Formula & Symmetry & Theory & Electron effective mass [electron masses] \\
\hline
C₄₄H₃₂ & P1̄ & r²SCAN+rVV10 & 1.20 \\